DFT results

Crystal  Symmetry  Method  Remark  Result
Sr4LaO(BO3)3  Cm, #8  r2SCAN  signs depend on the cell's orientation  Pockels tensor component r33 (electronic part) 0.32 pm/V; Pockels tensor component r53 (electronic part) 0.40 pm/V; Pockels tensor component r62 (electronic part) -0.74 pm/V; Pockels tensor component r42 (electronic part) -0.49 pm/V; Pockels tensor component r21 (electronic part) -0.75 pm/V; Pockels tensor component r31 (electronic part) 0.41 pm/V
SiNF  Pmn21, #31  r2SCAN and r2SCAN+rVV10  signs depend on the cell's orientation  Pockels tensor component r13 (electronic part) 0.34 pm/V; Pockels tensor component r51 (electronic part) 0.35 pm/V; Pockels tensor component r23 (electronic part) -0.13 pm/V; Pockels tensor component r42 (electronic part) -0.11 pm/V
NaCaAlF6  P321  r2SCAN  signs depend on the cell's orientation  Pockels tensor component r11 (electronic part) -0.28 pm/V; Pockels tensor component r41 (electronic part) 0.00 pm/V
NaBaBi  P-62m, #189  r2SCAN and r2SCAN+rVV10  signs depend on the cell's orientation  Pockels tensor component r11 (electronic part) -2.14 pm/V
BaGa2SiSe6  P1, #1  r2SCAN and r2SCAN+rVV10  signs depend on the cell's orientation  Pockels tensor component r33 (electronic part) -1.76 pm/V; Pockels tensor component r11 (electronic part) -2.58 pm/V; Pockels tensor component r22 (electronic part) -1.48 pm/V; Pockels tensor component r12 (electronic part) -1.61 pm/V; Pockels tensor component r43 (electronic part) 1.82 pm/V; Pockels tensor component r61 (electronic part) -1.52 pm/V
Ca2MgBiSb  Cmc21, #36  r2SCAN and r2SCAN+rVV10  signs depend on the cell's orientation  Pockels tensor component r23 (electronic part) 0.81 pm/V; Pockels tensor component r33 (electronic part) 0.32 pm/V; Pockels tensor component r13 (electronic part) -0.72 pm/V; Pockels tensor component r51 (electronic part) -0.73 pm/V; Pockels tensor component r42 (electronic part) 0.84 pm/V
Ba5In4Te4S7  Imm2, #44  r2SCAN and r2SCAN+rVV10  signs depend on the cell's orientation  Pockels tensor component r23 (electronic part) -0.98 pm/V; Pockels tensor component r42 (electronic part) -1.01 pm/V; Pockels tensor component r33 (electronic part) 1.39 pm/V; Pockels tensor component r13 (electronic part) -0.06 pm/V; Pockels tensor component r51 (electronic part) -0.07 pm/V
Ag2BeGeSe4  I-4, #82  r2SCAN  signs depend on the cell's orientation  Pockels tensor component r41 (electronic part) -4.13 pm/V; Pockels tensor component r63 (electronic part) -4.03 pm/V; Pockels tensor component r13 (electronic part) -2.89 pm/V; Pockels tensor component r51 (electronic part) -2.96 pm/V
MgBeS2  Cm, #8  r2SCAN  signs depend on the cell's orientation  Pockels tensor component r42 (electronic part) 0.15 pm/V; Pockels tensor component r23 (electronic part) 0.15 pm/V; Pockels tensor component r11 (electronic part) -0.38 pm/V; Pockels tensor component r62 (electronic part) 0.13 pm/V; Pockels tensor component r53 (electronic part) 0.30 pm/V; Pockels tensor component r33 (electronic part) -0.23 pm/V
ZnSnAsP  I212121, #24  r2SCAN  signs depend on the cell's orientation  Pockels tensor component r63 (electronic part) -3.89 pm/V; Pockels tensor component r41 (electronic part) -3.89 pm/V; Pockels tensor component r52 (electronic part) -3.90 pm/V
Sr2MgSnO5  Cmc21, #36  r2SCAN  signs depend on the cell's orientation  Pockels tensor component r33 (electronic part) 0.07 pm/V; Pockels tensor component r13 (electronic part) 0.27 pm/V; Pockels tensor component r42 (electronic part) -0.70 pm/V; Pockels tensor component r51 (electronic part) 0.30 pm/V; Pockels tensor component r23 (electronic part) -0.64 pm/V
Cd4BeS5  I-4, #82  r2SCAN  signs depend on the cell's orientation  Pockels tensor component r41 (electronic part) -1.32 pm/V; Pockels tensor component r63 (electronic part) -1.33 pm/V; Pockels tensor component r51 (electronic part) -1.08 pm/V; Pockels tensor component r13 (electronic part) -1.09 pm/V